| crystal | space group | method | result |
|---|---|---|---|
| InAgPdY | F-43m, No. 216 | r²SCAN | unit cell volume (Z = 4) 321.9 Å³ |
| Ge3C | P-3m1, No. 164 | PET-MAD-S 1.6 (machine-learned potential) | unit cell volume 137.0 Å³; number of atoms in the cell 8 |
| Co4CdCaO8 | F-43m, No. 216 | MACE-MPA-0 (machine-learned potential) | unit cell volume (56 atoms) 625.4 Å³ |
| HfTi3Zr4N2 | Fmmm | r²SCAN | unit cell volume 677.8 Å³; number of formula units Z 4 |